Computed values

When tetragonal Cu₂ZnO₄ (I4₁/amd) (+2% biaxial strain in the (110) plane) is calculated with CHGNet 0.3.0 (machine-learned potential), the energy relative to the unstrained cell is 0.586 meV/atom and the mean in-plane stress, positive in tension is 0.303 GPa. When tetragonal KLaF₄ (P4/mmm) is calculated with DFT-r2SCAN (remark: without LO-TO splitting), the top optical phonon is 370 cm-1. We ran DD-r²SCANH with spin-orbit coupling on orthorhombic PbSnO₂ (Pmma) and found that its excess of the least direct gap over the band gap by DD-r2SCANH is 0.00 eV. We ran DFT (LDA) on monoclinic WMo₃S₃Te₅ (Cm) and found that its calculated smallest direct gap is 0.771 eV. We ran DFT-PBE on tetragonal RhO₂ (P4₂/mnm) and found that its volume is 10.6 Å³/atom. We ran r²SCAN+U on rhombohedral CaMoF₆ (R-3) and found that its volume is 16.3 Å³/atom. When triclinic Mg₂Zn₂Si₄P₃N₅ (P1) (+1% uniaxial strain along [100]) is calculated with DFT-PBE, the calculated smallest direct gap is 1.952 eV. We ran DFT-PBE on hexagonal MgZnO₂ (P-6m2) (-3% biaxial strain in the (0001) plane, other dimensions held) and found that its mean electron mass is 0.26 m_e.